DFT results

crystal & symmetry & functional & result \\
\hline
ScMg5Pd6 & P2/m & r2SCAN & elastic tensor component C46 1.2 GPa \\
Sr₆Y₂Al₄O₁₅ & C2, monoclinic & r2SCAN & elastic tensor component C46 3.7 GPa \\
Sr₃ZnGa & Cmcm, orthorhombic & r2SCAN+rVV10 & elastic tensor component C44 14.0 GPa; elastic tensor component C55 17.1 GPa; elastic tensor component C66 16.3 GPa \\
C₁₄H₁₄Mn₂N₂O₁₆P₂ & P-1, triclinic & r2SCAN+rVV10 & elastic tensor component C11 60.4 GPa; elastic tensor component C12 30.0 GPa; elastic tensor component C13 36.6 GPa; elastic tensor component C22 61.0 GPa; elastic tensor component C23 19.7 GPa; elastic tensor component C33 74.8 GPa \\
Ir4InB4 & P42/n & r2SCAN & elastic tensor component C16 11.4 GPa \\
V4CrAl & C2/m & r2SCAN & elastic tensor component C46 2.5 GPa \\
MgFe6As4 & P-6m2 & r2SCAN & elastic tensor component C11 172 GPa; elastic tensor component C12 76.3 GPa; elastic tensor component C13 62.5 GPa; elastic tensor component C33 146 GPa; elastic tensor component C44 40.0 GPa \\
SrAg₂ScF₈ & P-1, triclinic & r2SCAN & elastic tensor component C45 -0.8 GPa; elastic tensor component C46 7.6 GPa; elastic tensor component C56 -2.3 GPa \\
CsHoSiS₄ & P2₁2₁2₁, orthorhombic & r2SCAN+rVV10 & elastic tensor component C11 60.0 GPa; elastic tensor component C12 16.5 GPa; elastic tensor component C13 11.0 GPa; elastic tensor component C22 77.6 GPa; elastic tensor component C23 11.7 GPa; elastic tensor component C33 51.9 GPa \\
SrBi2Mo4O16 & C2/c & r2SCAN & elastic tensor component C11 97.5 GPa; elastic tensor component C12 38.3 GPa; elastic tensor component C13 23.9 GPa; elastic tensor component C22 111 GPa; elastic tensor component C23 29.5 GPa; elastic tensor component C33 67.7 GPa \\
Sc₈SbTe₃ & Pm, monoclinic & r2SCAN & elastic tensor component C11 135 GPa; elastic tensor component C12 47.1 GPa; elastic tensor component C13 46.0 GPa; elastic tensor component C22 111 GPa; elastic tensor component C23 54.0 GPa; elastic tensor component C33 117 GPa \\
PaS3 & P21/m & r2SCAN+rVV10 & elastic tensor component C11 50.1 GPa; elastic tensor component C12 28.2 GPa; elastic tensor component C13 33.8 GPa; elastic tensor component C22 154 GPa; elastic tensor component C23 31.8 GPa; elastic tensor component C33 79.0 GPa \\